According to HSE06 hybrid DFT, TiMoZrHfO₈ (P222) (remark: another spin order may be lower) has a total spin moment of 2.00 μB per formula unit. According to r2SCAN meta-GGA, In₂FeHf₆ (P6̄2m) has a net moment of 0.00 μB/formula unit. According to PBE+U, Mn₂Sr₂BaO₇ (I4/mmm) (remark: another spin order may be lower) has a magnetic moment of 6.70 μB/formula unit. At the r2SCAN+U level, TiZrAu₂O₅ (R3̄m) shows a net moment per formula unit of 0.00 μB. At the r2SCAN+rVV10 level, TlSbS2 (P21/c) shows a total magnetic moment of 0.00 μB per formula unit. According to r2SCAN meta-GGA, NaGeTaO₅ (C2/c) has a net magnetisation of 0.00 μB per formula unit. According to r2SCAN+rVV10, CdAgTlSe₂ (Pnma) has a net magnetic moment of 0.00 μB per formula unit. According to r2SCAN meta-GGA, Ba(OH)₂·H₂O (Pmc2₁) has a net magnetisation of 0.00 μB per formula unit. According to r2SCAN+rVV10, nitrogen trifluoride (I4̄3m) has a total magnetic moment of 0.00 μB per formula unit. At the r2SCAN meta-GGA level, Hf2IrPdSnAs (R3m) shows a net moment of 0.00 μB/formula unit. According to r2SCAN meta-GGA, AuCsF₃ (I4/mmm) has a net magnetic moment of 0.00 μB per formula unit. At the r2SCAN+rVV10 level, Au₂Ca (I4/mmm) shows a total spin moment of 0.00 μB per formula unit. At the r2SCAN meta-GGA level, Ge₃WN₆ (R3̄m) shows a magnetic moment of 0.00 μB/formula unit. At the r2SCAN meta-GGA level, MoCrN₂ (P6₃/mmc) shows a total spin moment of 0.00 μB/formula unit. At the r2SCAN meta-GGA level, Li2AgPS4 (Pmn21) shows a total spin moment of 0.00 μB/formula unit. At the DFT (PBEsol) level, MnFeSb₂O₈ (Cmmm) (remark: another spin order may be lower) shows a magnetic moment per formula unit of 7.72 μB.